First-principles data

- TaMnCoAl (F-43m), p-type carriers: r2SCAN + SOC (remark: The undoped crystal's own electrons and holes change the coefficient by 10 μV/K or more up to 10¹⁹ per cm³ at 600 K and up to 10²⁰ at 900 K, and the second set's often at heavier doping and lower temperature too. Those values hang on the gap, and on giving electrons and holes the same relaxation time. HSE06 gives these bands a gap of 1.33 eV) thermopower at 300 K for a doping level of 1e+18 cm⁻³ 563 μV/K, thermopower at 300 K for a doping level of 1e+19 cm⁻³ 371 μV/K, thermopower at 300 K for a doping level of 1e+20 cm⁻³ 204 μV/K, thermopower at 300 K for a doping level of 1e+21 cm⁻³ 79 μV/K